First-principles data

With MACE-MPA-0 (machine-learned potential), we obtain for the gold cadmium gallium telluride AuCdGaTe3 in Cm a unit cell volume (12 atoms) of 396.8 Å³.
With SevenNet-l3i5 (machine-learned potential), we obtain for LuVAsO in Pmma a unit cell volume (8 atoms) of 141.6 Å³ and a volume per atom of 17.70 Å³.
Calculations on the Fe-Pt-Pd-Ni compound Fe2Pt2PdNi3 in C2/m with r2SCAN yield a unit cell volume of 206.2 Å³, a number of atoms in the cell of 16 and a volume per atom of 12.89 Å³.
With PBEsol, we obtain for the molybdenum zirconium nitride MoZrN2 in P-6m2 a unit cell volume of 42.74 Å³ and a number of atoms in the cell of 4.
Calculations on low quartz (silica) with SevenNet-l3i5 (machine-learned potential) yield a unit cell volume of 120.7 Å³ and a number of formula units Z of 3.
With HSE06+D3, we obtain for PtBrCl in P-1 a unit cell volume (Z = 2) of 147.4 Å³ and a volume per atom of 24.56 Å³.
With r2SCAN, we obtain for the Y-Pd-Au compound YPdAu in I4mm a unit cell volume of 120.2 Å³ and a number of atoms in the cell of 6.
Calculations on In3Al2GaP2As4 in C2 with MACE-MPA-0 (machine-learned potential) yield a unit cell volume of 610.6 Å³ and a number of formula units Z of 2.